Simulation summary

## PbSiGe4 [Cc]
DFT (PBEsol) results
cell volume V: 593.9 Å³
number of formula units Z: 4

## NaNbO$_3$ (sodium niobate) [Amm2]
MACE-MPA-0+D3(BJ) (machine-learned potential) results
cell volume V (10 atoms): 128.6 Å³
volume per atom: 12.86 Å³